DFT results

formula	symmetry	functional	electron effective mass [m₀]
D-type Er₂Si₂O₇	-	r²SCAN	0.50
triclinic SeF	P1	r2SCAN+rVV10	2.20